Simulation summary

r2SCAN+rVV10 and r2SCAN run on BaZnSn2F8 (P-1) finished: centre of the most intense infrared absorption band = 343 cm⁻¹, integrated molar absorption coefficient of the strongest IR band = 442 km/mol, infrared intensity sum = 3756 km/mol, maximum polar LO phonon wavenumber = 477 cm⁻¹
r2SCAN meta-GGA run on monoclinic calcium magnesium arsenide Ca2Mg2As3 (C2/m) finished: centre of the most intense infrared absorption band = 185 cm⁻¹, integrated molar absorption coefficient of the strongest IR band = 442 km/mol, infrared intensity sum = 2456 km/mol, maximum polar LO phonon wavenumber = 327 cm⁻¹
r2SCAN+U and HSE06 run on triclinic barium vanadium oxide BaV3O8 (P-1) finished: centre of the most intense infrared absorption band = 750 cm⁻¹, integrated molar absorption coefficient of the strongest IR band = 3196 km/mol, infrared intensity sum = 17224 km/mol, maximum polar LO phonon wavenumber = 966 cm⁻¹
r2SCAN meta-GGA run on monoclinic SrS3O9 (P21) finished: centre of the most intense infrared absorption band = 1265 cm⁻¹, integrated molar absorption coefficient of the strongest IR band = 860 km/mol, infrared intensity sum = 6813 km/mol, maximum polar LO phonon wavenumber = 1334 cm⁻¹
r2SCAN+rVV10 and r2SCAN run on orthorhombic Ag3AsSe4 (Pmn21) finished: centre of the most intense infrared absorption band = 260 cm⁻¹, integrated molar absorption coefficient of the strongest IR band = 218 km/mol, infrared intensity sum = 700 km/mol, maximum polar LO phonon wavenumber = 283 cm⁻¹
r2SCAN meta-GGA run on rhombohedral K2Ca2(CO3)3 (R3) finished: centre of the most intense infrared absorption band = 1444 cm⁻¹, integrated molar absorption coefficient of the strongest IR band = 3196 km/mol, infrared intensity sum = 9934 km/mol, maximum polar LO phonon wavenumber = 1531 cm⁻¹
r2SCAN meta-GGA run on tetragonal rubidium sodium oxide RbNaO (P4/nmm) finished: centre of the most intense infrared absorption band = 253 cm⁻¹, integrated molar absorption coefficient of the strongest IR band = 518 km/mol, infrared intensity sum = 912 km/mol, maximum polar LO phonon wavenumber = 402 cm⁻¹
DFT (PBEsol) run on cubic gadolinium(III) oxide finished: centre of the most intense infrared absorption band = 259 cm⁻¹, integrated molar absorption coefficient of the strongest IR band = 1679 km/mol, infrared intensity sum = 4223 km/mol, maximum polar LO phonon wavenumber = 568 cm⁻¹
r2SCAN meta-GGA run on monoclinic Ba2Y(BO3)2Cl (P21/m) finished: centre of the most intense infrared absorption band = 1183 cm⁻¹, integrated molar absorption coefficient of the strongest IR band = 1940 km/mol, infrared intensity sum = 8826 km/mol, maximum polar LO phonon wavenumber = 1401 cm⁻¹
r2SCAN meta-GGA run on monoclinic barium tin oxide BaSn2O3 (C2/c) finished: centre of the most intense infrared absorption band = 415 cm⁻¹, integrated molar absorption coefficient of the strongest IR band = 1319 km/mol, infrared intensity sum = 4466 km/mol, maximum polar LO phonon wavenumber = 673 cm⁻¹
r2SCAN meta-GGA run on triclinic strontium hafnium zirconium oxide Sr4HfZr3O12 (P-1) finished: centre of the most intense infrared absorption band = 505 cm⁻¹, integrated molar absorption coefficient of the strongest IR band = 2482 km/mol, infrared intensity sum = 24704 km/mol, maximum polar LO phonon wavenumber = 708 cm⁻¹
r2SCAN+rVV10 and r2SCAN run on rhombohedral thallium arsenic selenide (Tl3AsSe3) (R3m) finished: centre of the most intense infrared absorption band = 235 cm⁻¹, integrated molar absorption coefficient of the strongest IR band = 418 km/mol, infrared intensity sum = 1158 km/mol, maximum polar LO phonon wavenumber = 246 cm⁻¹
r2SCAN+U and HSE06 run on monoclinic YMnTeO6 (C2/c) finished: centre of the most intense infrared absorption band = 510 cm⁻¹, integrated molar absorption coefficient of the strongest IR band = 1183 km/mol, infrared intensity sum = 7103 km/mol, maximum polar LO phonon wavenumber = 781 cm⁻¹
r2SCAN+rVV10 and r2SCAN run on monoclinic C4H10CdCl4F6N2 (C2/c) finished: centre of the most intense infrared absorption band = 3063 cm⁻¹, integrated molar absorption coefficient of the strongest IR band = 3129 km/mol, infrared intensity sum = 12745 km/mol, maximum polar LO phonon wavenumber = 3217 cm⁻¹
r2SCAN meta-GGA run on monoclinic Cu2ZrTeSeS (C2/m) finished: centre of the most intense infrared absorption band = 283 cm⁻¹, integrated molar absorption coefficient of the strongest IR band = 697 km/mol, infrared intensity sum = 1255 km/mol, maximum polar LO phonon wavenumber = 327 cm⁻¹
r2SCAN meta-GGA run on KLuS2 (R-3m) finished: centre of the most intense infrared absorption band = 184 cm⁻¹, integrated molar absorption coefficient of the strongest IR band = 1037 km/mol, infrared intensity sum = 1323 km/mol, maximum polar LO phonon wavenumber = 303 cm⁻¹
r2SCAN meta-GGA run on triclinic Cu4P3Se4 (P-1) finished: centre of the most intense infrared absorption band = 360 cm⁻¹, integrated molar absorption coefficient of the strongest IR band = 192 km/mol, infrared intensity sum = 762 km/mol, maximum polar LO phonon wavenumber = 457 cm⁻¹
r2SCAN meta-GGA run on rhombohedral Ba7Pd(BO3)6 (R-3) finished: centre of the most intense infrared absorption band = 1115 cm⁻¹, integrated molar absorption coefficient of the strongest IR band = 7917 km/mol, infrared intensity sum = 25509 km/mol, maximum polar LO phonon wavenumber = 1334 cm⁻¹
r2SCAN+rVV10 and r2SCAN run on triclinic C12H20 (P-1) finished: centre of the most intense infrared absorption band = 3036 cm⁻¹, integrated molar absorption coefficient of the strongest IR band = 229 km/mol, infrared intensity sum = 1740 km/mol, maximum polar LO phonon wavenumber = 3114 cm⁻¹
r2SCAN+U and HSE06 run on Sr3Co2NbO9 (C2) finished: centre of the most intense infrared absorption band = 270 cm⁻¹, integrated molar absorption coefficient of the strongest IR band = 4555 km/mol, infrared intensity sum = 34127 km/mol, maximum polar LO phonon wavenumber = 831 cm⁻¹
r2SCAN+U and HSE06 run on monoclinic zirconium vanadium oxide ZrV2O6 (Cm) finished: centre of the most intense infrared absorption band = 584 cm⁻¹, integrated molar absorption coefficient of the strongest IR band = 2303 km/mol, infrared intensity sum = 13808 km/mol, maximum polar LO phonon wavenumber = 929 cm⁻¹
r2SCAN+U and HSE06 run on triclinic BaFe2(PO4)2 (P1) finished: centre of the most intense infrared absorption band = 1088 cm⁻¹, integrated molar absorption coefficient of the strongest IR band = 1513 km/mol, infrared intensity sum = 8572 km/mol, maximum polar LO phonon wavenumber = 1171 cm⁻¹
r2SCAN meta-GGA run on rhombohedral zinc cyanamide (ZnCN2) (R-3m) finished: centre of the most intense infrared absorption band = 2071 cm⁻¹, integrated molar absorption coefficient of the strongest IR band = 4198 km/mol, infrared intensity sum = 5410 km/mol, maximum polar LO phonon wavenumber = 2247 cm⁻¹
PBEsol+U run on cubic tricobalt tetraoxide finished: centre of the most intense infrared absorption band = 580 cm⁻¹, integrated molar absorption coefficient of the strongest IR band = 2151 km/mol, infrared intensity sum = 3160 km/mol, maximum polar LO phonon wavenumber = 699 cm⁻¹
r2SCAN and HSE06 run on MgRuF6 (P-31c) finished: centre of the most intense infrared absorption band = 545 cm⁻¹, integrated molar absorption coefficient of the strongest IR band = 753 km/mol, infrared intensity sum = 2659 km/mol, maximum polar LO phonon wavenumber = 698 cm⁻¹
r2SCAN+U and HSE06 run on Al4VO7 (Cmcm) finished: centre of the most intense infrared absorption band = 760 cm⁻¹, integrated molar absorption coefficient of the strongest IR band = 1330 km/mol, infrared intensity sum = 7899 km/mol, maximum polar LO phonon wavenumber = 970 cm⁻¹
r2SCAN and HSE06 run on NiAs-type manganese(II) selenide finished: centre of the most intense infrared absorption band = 143 cm⁻¹, integrated molar absorption coefficient of the strongest IR band = 467 km/mol, infrared intensity sum = 671 km/mol, maximum polar LO phonon wavenumber = 237 cm⁻¹
r2SCAN meta-GGA run on tetragonal yttrium silver sulfide YAgS2 (P-421m) finished: centre of the most intense infrared absorption band = 200 cm⁻¹, integrated molar absorption coefficient of the strongest IR band = 911 km/mol, infrared intensity sum = 1941 km/mol, maximum polar LO phonon wavenumber = 328 cm⁻¹
r2SCAN+U and HSE06 run on CoMoO3(SeO3)·H2O (P-1) finished: centre of the most intense infrared absorption band = 3433 cm⁻¹, integrated molar absorption coefficient of the strongest IR band = 2918 km/mol, infrared intensity sum = 11538 km/mol, maximum polar LO phonon wavenumber = 3476 cm⁻¹
r2SCAN+rVV10 and r2SCAN run on KBiS2 (R-3m) finished: centre of the most intense infrared absorption band = 145 cm⁻¹, integrated molar absorption coefficient of the strongest IR band = 1234 km/mol, infrared intensity sum = 2171 km/mol, maximum polar LO phonon wavenumber = 277 cm⁻¹
r2SCAN meta-GGA run on monoclinic DyMoO4F (P21/c) finished: centre of the most intense infrared absorption band = 732 cm⁻¹, integrated molar absorption coefficient of the strongest IR band = 1236 km/mol, infrared intensity sum = 5022 km/mol, maximum polar LO phonon wavenumber = 995 cm⁻¹
r2SCAN+rVV10 and r2SCAN run on hexagonal sodium antimonide finished: centre of the most intense infrared absorption band = 109 cm⁻¹, integrated molar absorption coefficient of the strongest IR band = 266 km/mol, infrared intensity sum = 542 km/mol, maximum polar LO phonon wavenumber = 209 cm⁻¹